{"compound": "NiO", "space_group": "R-3m", "method": "GGA-PBE", "cell volume V (hexagonal axes, Z = 3) [Å³]": 55.20}
{"compound": "TaBe2", "space_group": "Fd-3m", "method": "GGA-PBE", "cell volume V (24 atoms) [Å³]": 277.4}
{"compound": "tetragonal ordered Mg0.2Zn0.8S", "space_group": "I-4", "method": "r2SCAN+rVV10", "cell volume V (20 atoms) [Å³]": 399.0}
{"compound": "ZrCr5Ga2", "space_group": "P-4m2", "method": "r²SCAN", "cell volume V (Z = 1) [Å³]": 106.5, "volume per atom [Å³]": 13.31}
{"compound": "tetragonal Y2Ni3P4", "space_group": "P-4m2", "method": "r²SCAN", "cell volume V (9 atoms) [Å³]": 136.0}
{"compound": "Y2MgNi2", "space_group": "P4/mbm", "method": "r²SCAN", "cell volume V (Z = 2) [Å³]": 202.0, "volume per atom [Å³]": 20.20}
{"compound": "monoclinic YTe2", "space_group": "C2/m", "method": "r²SCAN", "cell volume V [Å³]": 424.9, "number of atoms in the cell": 12, "volume per atom [Å³]": 35.41}
{"compound": "hexagonal Zr3Ti3CoSe2", "space_group": "P-62m", "method": "HSE", "cell volume V (Z = 1) [Å³]": 153.5}
{"compound": "trigonal Nd2O2(CN2)", "space_group": "P-3m1", "method": "r²SCAN", "cell volume V [Å³]": 110.0, "number of formula units Z": 1}
{"compound": "Sr2ZnPBi", "space_group": "P21/m", "method": "HISS", "cell volume V [Å³]": 312.3, "number of atoms in the cell": 10, "volume per atom [Å³]": 31.23}
{"compound": "monoclinic Li3Hf2Zr2Ni4In3Pb", "space_group": "Cm", "method": "HSE", "cell volume V (Z = 2) [Å³]": 490.8, "volume per atom [Å³]": 16.36}
{"compound": "trigonal Cd2ZnSb2", "space_group": "P3m1", "method": "GGA-PBEsol", "cell volume V [Å³]": 124.7, "number of formula units Z": 1}
{"compound": "chalcopyrite ZnSnAs2", "space_group": "I-42d", "method": "GGA-PBEsol", "cell volume V [Å³]": 400.3, "number of formula units Z": 4}
{"compound": "monoclinic Ge4S7O", "space_group": "Cm", "method": "BEEF-vdW", "cell volume V (24 atoms) [Å³]": 501.3}
{"compound": "orthorhombic MnFe2Co8Ni", "space_group": "Cmm2", "method": "MACE-MPA-0 (machine-learned potential)", "cell volume V [Å³]": 270.9, "number of atoms in the cell": 24}
{"compound": "covellite CuS", "space_group": "P63/mmc", "method": "rev-vdW-DF2", "cell volume V [Å³]": 203.4, "number of atoms in the cell": 12}
{"compound": "rhombohedral Sn4Se7S", "space_group": "R3m", "method": "GGA-PBEsol", "cell volume V (hexagonal axes) [Å³]": 937.2, "number of formula units Z": 3, "volume per atom [Å³]": 26.03}
{"compound": "tetragonal Zr4TiNb3Ge4", "space_group": "I-42m", "method": "r2SCAN+SOC", "cell volume V [Å³]": 444.7, "number of formula units Z": 2}
{"compound": "Ti3Nb3Al2C4", "space_group": "P-3m1", "method": "r²SCAN", "cell volume V [Å³]": 156.4, "number of formula units Z": 1}
{"compound": "triclinic (C4H8S2)(Br2)", "space_group": "P-1", "method": "r2SCAN+D4", "cell volume V [Å³]": 204.2, "number of formula units Z": 1, "volume per atom [Å³]": 12.76}
{"compound": "monoclinic La2RuRh3Si2P2", "space_group": "C2", "method": "GGA-PBEsol", "cell volume V (Z = 2) [Å³]": 334.8, "volume per atom [Å³]": 16.74}
{"compound": "Mg2Zn", "space_group": "P-62m", "method": "GGA-PBE", "cell volume V (6 atoms) [Å³]": 118.1, "volume per atom [Å³]": 19.68}
{"compound": "monoclinic PtNi3Si4", "space_group": "Pm", "method": "SevenNet-l3i5 (machine-learned potential)", "cell volume V [Å³]": 103.5, "number of formula units Z": 1}
{"compound": "rhombohedral IrRhNi2Al4", "space_group": "R-3m", "method": "MS-PBEl", "cell volume V (hexagonal axes, Z = 3) [Å³]": 306.2, "volume per atom [Å³]": 12.76}
{"compound": "rhombohedral ThOHI", "space_group": "R-3m", "method": "HSE06+D3(BJ)", "cell volume V (hexagonal axes, Z = 6) [Å³]": 450.8}
{"compound": "rhombohedral Mg3Pd3In", "space_group": "R-3m", "method": "r²SCAN", "cell volume V (hexagonal axes, Z = 3) [Å³]": 381.2, "volume per atom [Å³]": 18.15}
{"compound": "tetragonal ZnSc4Zr", "space_group": "P4/mmm", "method": "optB88-vdW", "cell volume V (Z = 1) [Å³]": 132.1}
{"compound": "cubic Zr3InN4", "space_group": "Pm-3m", "method": "LDA", "cell volume V [Å³]": 95.45, "number of formula units Z": 1}
{"compound": "Cu2AgF4", "space_group": "Cmmm", "method": "GGA-PBE", "cell volume V (14 atoms) [Å³]": 208.9}
{"compound": "rhombohedral Ga2O3", "space_group": "R3m", "method": "r2SCAN+D3(BJ)-ATM", "cell volume V (hexagonal axes, Z = 3) [Å³]": 152.0}
{"compound": "cubic PtAg3", "space_group": "Pm-3m", "method": "GGA-PBEsol", "cell volume V (4 atoms) [Å³]": 64.41, "volume per atom [Å³]": 16.10}
{"compound": "monoclinic ZrSi2N4", "space_group": "P21/m", "method": "GFN1-xTB (tight binding)", "cell volume V [Å³]": 179.9, "number of atoms in the cell": 14, "volume per atom [Å³]": 12.85}